First-principles data

With HSE06, we obtain for CrLi4GeO6 (space group C2, No. 5) a sizes of the largest moments within atomic spheres (Cr) of 1.68 μB.
With r2SCAN with HSE06 band edges, we obtain for N on O's site in monoclinic BaBiO3 (space group C2/m) (site 8j at 0.04 0.26 0.3, in the growth that favours it most) (remark: further charges may be stable) a formation energy with Fermi level at valence band top (charge +1) of 3.42 eV.
With HSE06, we obtain for IrMn2O4 (space group P2/m, No. 10) (remark: doubtful: it includes the strain energy of another functional's geometry) an energy relative to the Cmmm order of 40.84 meV/atom.
With r2SCAN+rVV10, we obtain for NpPbTl2S4 (space group P2/m, No. 10) a net moment of 0.00 μB per atom.
With r2SCAN with HSE06 band edges, we obtain for Al-site Cr (CrAl) in Al4GeO8 (space group C2/m, No. 12) (4i position, fractional coordinates 0.46, 0, 0.29) a transition level above valence band (+3/+2) of 0.07 eV, a transition level below conduction band (+3/+2) of 5.88 eV, a transition level above valence band (+2/+1) of 0.77 eV, a transition level below conduction band (+2/+1) of 5.18 eV, a transition level above valence band (+1/0) of 2.81 eV and a transition level below conduction band (+1/0) of 3.14 eV.
Calculations on Al2Ag2Te3S (space group C2, No. 5) with r2SCAN+rVV10 (remark: without LO-TO splitting) yield a top optical phonon of 405 cm⁻¹.
With r2SCAN+U, we obtain for FeLi3K2O4 (space group P21/c, No. 14) a volume of 12.4 Å³ per atom.
Calculations on Li2SiOS2 (space group Cmc21, No. 36) with r²SCAN yield an energy above hull of 39 meV/atom, a cohesive energy of 4.49 eV/atom and a density of 1.98 g/cm³.
Calculations on CdCo2NbP3 (space group Pm, No. 6) with r2SCAN+rVV10 yield an energy of formation of -0.57 eV per atom.
Calculations on a film of hexagonal MoTe2(0001) on Pd3P2S8(0001) with r2SCAN+rVV10 yield a work of separation of 0.117 J/m², a shortest distance across of 3.63 Å and an interface dipole of -0.124 eV.
With r2SCAN+U, we obtain for Ti2VO10P2 (space group P21/c, No. 14) a shear modulus of 63.4 GPa, a Young's modulus of 159 GPa, a Poisson ratio of 0.26, a density of 3.49 g/cm³, a hydrostatic bulk modulus of 103 GPa and a universal anisotropy index of 0.44.
With r²SCAN, we obtain for WLa2O6 (space group P212121, No. 19) a bulk modulus of 119 GPa.
With r²SCAN, we obtain for BeB2S4 (space group I-4, No. 82) a Debye mean of the sound speeds of 5.91 km/s, a highest sound speed in any direction of 9.36 km/s, a lowest sound speed in any direction of 4.40 km/s, an acoustic impedance of a polycrystal of 23.1 MRayl and a least lattice thermal conductivity at 300 K by Cahill's model of 1.37 W/(m K).
Calculations on PdFrH2 (space group Cmcm, No. 63) with r²SCAN yield a states at Fermi level with spin-orbit coupling of 0.15 per eV per atom.
With r²SCAN, we obtain for PtSc3N (space group Pm-3m, No. 221) a colour CIELAB (L*) of 67, a colour CIELAB (a*) of -1, a colour CIELAB (b*) of 0.00 and a colour CIELAB (C*) of 1.
Calculations on Bi-site Mg (MgBi) in Bi2Ge3O9 (space group P63/m, No. 176) with r2SCAN, against HSE06's band edges yield a defect's acceptor level, above the valence-band top of 0.88 eV and a defect's deepest level, from the nearer band edge of 0.88 eV.